1. Bi$_{4}$CaO$_{9}$ (space group No. 13): DFT-r2SCAN elastic constant (C46) 0.3 GPa